First-principles data

| Crystal | System | Functional | DOS spin polarization near E$_{F}$ [%] | Highest spin moment of any atom [μB] |
|---|---|---|---|---|
| intermetallic Sr$_{3}$Rh$_{4}$Zn$_{2}$ | (001)-oriented slab, about 8 Å thick (on the ordered crystal's own axes), with Ir for the outermost Rh | MS0 | -17.66 | 0.348 |